Calculated properties

r²SCAN predicts that Rh$_2$Ca$_8$Ge in Cm has a density of states at the Fermi level of 0.66 per eV per atom.